monoclinic SrHfGe2O7 in C2 by DFT-r2SCAN → specific heat cv at 298 K 0.391 kJ/(kg K)
tetragonal strontium hydride chloride in P4/nmm by DFT-r2SCAN → specific heat cv at 298 K 0.441 kJ/(kg K)
monoclinic Ti(TeO3)2 in P2_1/c by DFT-r2SCAN → specific heat cv at 298 K 0.430 kJ/(kg K)
orthorhombic AuF4 in Fdd2 by DFT-r2SCAN → specific heat cv at 298 K 0.382 kJ/(kg K)